DFT results

[r²SCAN] Sc5Si3 (P63/mcm, hexagonal), dilute Cu dopant (remark: it replaces Si; with a chemical potential of -2.16 eV for the replaced atom): solution energy referenced to the solute's elemental chemical potential = -0.11 eV
[r²SCAN] Pd6Co2Fe (P-31m, trigonal): maximum local magnetic moment = 3.41 Bohr magnetons, μ_0M_s = 0.86 T, unsigned degree of spin polarisation at EF = 66 %, energy gain of the FM state over the most stable alternative spin configuration = 9 meV per magnetic atom